Q: What does DFT (r2SCAN) give for Rb$_2$TlI$_3$ (Immm, #71) (+1.5% biaxial strain in the (001) plane, other dimensions held)?
A: The lowest zone-center optical phonon frequency (negative if imaginary) is 14.18 cm^-1.